Simulation summary

crystal & space group & method & remark & total spin moment [μB/formula unit] \\
\hline
Au$_{5}$V & P2/m, No. 10 & optPBE-vdW & another spin order may be lower & 2.90 \\
Am$_{2}$CrSbO$_{7}$ & Imma, No. 74 & r2SCAN+U & - & 9.00 \\
Co$_{2}$NbMg & Fm-3m, No. 225 & r2SCAN+SOC & other calculations of this phase find no net moment & 1.03 \\
NiCoB & Ima2, No. 46 & GGA-PBEsol & - & 0.35 \\
CuMn$_{4}$C$_{2}$As & P-6m2, No. 187 & r2SCAN+rVV10 & another spin order may be lower & 9.92 \\
Sc5Tl2Bi2 & Cmce & r2SCAN+rVV10 & the magnetic order is undecided & 0.96 \\
Ir$_{3}$YB$_{2}$ & P6/mmm, No. 191 & r2SCAN meta-GGA & - & 0.00 \\
Zr$_{5}$S$_{9}$Cl$_{2}$ & C2/m, No. 12 & r2SCAN meta-GGA & - & 0.00 \\
Al$_{4}$Ir$_{2}$Mn & R-3m, No. 166 & r2SCAN meta-GGA & - & 3.33 \\
NbTlCl$_{6}$ & C2/c, No. 15 & r2SCAN+rVV10 & - & 0.00 \\
NiCoCrNbO6 & Pna21 & r2SCAN+rVV10 & - & 0.00 \\
Os$_{4}$ZrHf$_{5}$ & P4/mmm, No. 123 & r2SCAN meta-GGA & - & 0.00 \\
Pd$_{2}$RhV$_{2}$ & I4/mmm, No. 139 & r2SCAN meta-GGA & - & 0.00 \\
Cu$_{3}$Er$_{3}$Sb$_{4}$ & I-43d, No. 220 & r2SCAN meta-GGA & 4f moments left out & 0.00 \\
ZrNa$_{2}$KF$_{8}$ & P2/m, No. 10 & r2SCAN meta-GGA & - & 0.00 \\
Fe3V5O16 & P2 & r2SCAN+U & - & 3.00 \\